hybrid DFT (HSE06) run on Li3Sc4Cr3O6(CO3)6 [P-1] finished: calculated min. direct gap = 4.54 eV
DFT (r2SCAN) run on La3Ga5SnO14 [P321] finished: dNN(Ga–O) = 1.81 Å, dNN(Sn–O) = 2.06 Å, dNN(La–O) = 2.44 Å